With PBEsol, harmonic, we obtain for ZrRhSb in F-43m (element: Sb) a ratio of upper to lower edge frequency of the lowest phonon band gap (PBEsol, 1 if no gap) of 1, a PBEsol zero-point energy of 31.1 meV per atom, a vibrational entropy at 298 K (PBEsol) of 96.9 J/(mol K), a normalized first moment of the Sb partial phonon DOS (PBEsol) of 151 cm^-1, a PBEsol average force constant of antimony of 179 N/m and a 1D u_rms (Sb, 0 K, PBEsol) of 0.0322 Å.

Calculations on HfAuAl in F-43m (element: Au) with PBEsol, harmonic yield a ratio of upper to lower edge frequency of the lowest phonon band gap (PBEsol, 1 if no gap) of 1.49, a PBEsol zero-point energy of 31.8 meV per atom, a vibrational entropy at 298 K (PBEsol) of 100.8 J/(mol K), a normalized first moment of the Au partial phonon DOS (PBEsol) of 119 cm^-1, a PBEsol average force constant of gold of 187 N/m and a 1D u_rms (Au, 0 K, PBEsol) of 0.0292 Å.